Simulation summary

Compound & Space group & Case & Method & Remark & Absolute Seebeck coefficient S(T = 300 K) at doping level N = 1e+18 cm⁻³ [μV/K] & Absolute Seebeck coefficient S(T = 300 K) at doping level N = 1e+19 cm⁻³ [μV/K] & Absolute Seebeck coefficient S(T = 300 K) at doping level N = 1e+20 cm⁻³ [μV/K] & Absolute Seebeck coefficient S(T = 300 K) at doping level N = 1e+21 cm⁻³ [μV/K] \\
\hline
monoclinic bismuth zinc titanate (Bi$_2$ZnTiO$_6$) & No. 8 & p-type transport & HSE06 with spin–orbit coupling & - & 553 & 355 & 158 & 25 \\
monoclinic SnHgAg$_2$SeS$_3$ & No. 8 & p-type transport & r2SCAN with spin–orbit coupling & The undoped crystal's own electrons and holes change the coefficient by 10 μV/K or more up to 10¹⁸ per cm³ at 300 K, up to 10¹⁹ at 600 K and up to 10²⁰ at 900 K, and the second set's often at heavier doping and lower temperature too. Those values, of which some even have their sign reversed, hang on the gap, and on giving electrons and holes the same relaxation time. r2SCAN usually makes a gap too narrow. HSE06 gives these bands a gap of 0.83 eV & 480 & 318 & 162 & 79 \\